Simulation summary

We ran PBEsol+DMFT at 600 K with a fixed double counting, paramagnetic on tetragonal Al9Fe6Ge in P4/nmm (double counting: fixed, bands: pbesol, kelvin: 600) and found that its paramagnetic DMFT band gap is 0.0 eV, its correlation-induced mass enhancement calculated with DMFT is 1.31, its γ per formula unit (DMFT) is 12.5 mJ/(mol K²), its largest long-lived local moment along one axis in paramagnetic DMFT is 0.19 μB and its maximum DMFT instantaneous local moment √⟨m_z²⟩ is 1.64 μB.
We ran PBEsol+DMFT at 600 K with a fixed double counting, paramagnetic on orthorhombic MnHfP in Pnma and found that its paramagnetic DMFT band gap is 0.0 eV, its maximum DMFT instantaneous local moment √⟨m_z²⟩ is 2.50 μB and its largest long-lived local moment along one axis in paramagnetic DMFT is 1.76 μB.
We ran PBEsol+DMFT at 600 K with a fixed double counting, paramagnetic on trigonal SnNi9Hf2 in P-3m1 (double counting: fixed, bands: pbesol, kelvin: 600) and found that its paramagnetic DMFT band gap is 0.0 eV, its correlation-induced mass enhancement calculated with DMFT is 1.27, its γ per formula unit (DMFT) is 5.9 mJ/(mol K²), its largest long-lived local moment along one axis in paramagnetic DMFT is 0.02 μB and its maximum DMFT instantaneous local moment √⟨m_z²⟩ is 1.00 μB.
When hexagonal Ga3Mn4Mo3Sc2C6 in P-62m (double counting: fixed, bands: r2scan, kelvin: 600) is calculated with r2SCAN+DMFT at 600 K with a fixed double counting, paramagnetic, the paramagnetic DMFT band gap is 0.0 eV and the maximum DMFT instantaneous local moment √⟨m_z²⟩ is 2.43 μB.